Computed values

[r2SCAN] Hf₄MgC₂As (space group P-6m2): mean atomic volume = 17.0 Å³/atom
[r2SCAN] LaGdCu₂O₂Te₂ (space group P4mm): AFM–PM transition temperature TN = 2.3 K, mean-field transition temperature TMF = 5.9 K, Curie–Weiss θ = -6.7 K, spin-wave bandwidth = 0.44 meV, highest magnon speed = 0.19 km/s
[r2SCAN] Ta₂Te (space group C2/m): elastic constant C11 = 199 GPa, elastic constant C12 = 70.8 GPa, elastic constant C13 = 67.8 GPa, elastic constant C22 = 183 GPa, elastic constant C23 = 78.3 GPa, elastic constant C33 = 223 GPa
[r2SCAN + spin-orbit coupling] Li3AuO3 (space group P42/mnm), electrons: Seebeck coefficient at 300 K and a carrier concentration of 1e+18 cm⁻³ = -626 μV K⁻¹, Seebeck coefficient at 300 K and a carrier concentration of 1e+19 cm⁻³ = -429 μV K⁻¹, Seebeck coefficient at 300 K and a carrier concentration of 1e+20 cm⁻³ = -237 μV K⁻¹, Seebeck coefficient at 300 K and a carrier concentration of 1e+21 cm⁻³ = -86 μV K⁻¹
[HSE06] BiMnVO5 (space group P-1): high-frequency dielectric constant ε∞ = 4.52, refr. index = 2.13, birefringence Δn = 0.166, normal-incidence reflectance below the band gap = 0.130, electronic polarizability = 14.6 Å³ per formula unit
[r2SCAN] FeV₂S₄ (space group C2/m): mean net atomic charge of Fe from Bader analysis = 1.19 e, mean net atomic charge of V from Bader analysis = 1.47 e, mean net atomic charge of S from Bader analysis = -1.03 e
[r2SCAN] MgGa₂TiO₆ (space group R3): ab-plane hole mass = 3.1 m₀, hole effective mass along the c axis = 6.9 m₀
[r2SCAN] BaLaMg₁₇ (space group R3m): plasma frequency = 2.82 eV, Fermi-surface rms average of vF = 3.94 ×10⁵ m/s, ρ0 × λ = 26.6 ×10⁻¹⁶ Ω m², minimum plasma frequency = 2.76 eV, largest principal plasma frequency = 2.93 eV, electrical resistivity times electron mean free path (ρ·λ) for transport along the best axis = 24.7 ×10⁻¹⁶ Ω m²